YNiAl4 (Pmma) was studied in r²SCAN, where its volume-normalized absorption cross section of a small nanosphere in water (400–700 nm) equals 11 μm²/μm³ and its volume-normalized absorption cross section of a small nanosphere in water (700–1350 nm) equals 3.3 μm²/μm³.

Within Stillinger-Weber (force field), Zn2STe (P3m1) (+2% uniaxial strain along [11-20]) is found to have a total energy per atom referenced to zero strain of 3.332 meV atom⁻¹ and a σ (uniaxial, tension positive) of 2.105 GPa.

Within r²SCAN, Y2IrPt3Al4 (P-4m2) is found to have a N_4d(E_F) of Y in states/(eV·Y atom) of 1.02, a N_5d(E_F) of Ir in states/(eV·Ir atom) of 0.30, a N_5d(E_F) of Pt in states/(eV·Pt atom) of 0.27 and a N_3p(E_F) of Al in states/(eV·Al atom) of 0.59.

Within DFT-LDA, the (110) surface of V4Rh5 (I4/mmm) (11.3 Å film) (remark: doubtful: it includes the strain energy of another functional's geometry) is found to have a specific surface energy of 3.44 J/m².